| formula | space group | functional | remark | r²SCAN co-adsorption energy of adjacent CO<sub>2</sub> fragments [eV] |
|---|---|---|---|---|
| ScNi<sub>6</sub>Ge<sub>4</sub>(0001) | R-3m, No. 166 | r2SCAN | on (0001), C next to Ni, O to Ge, Ni and Sc | -0.57 |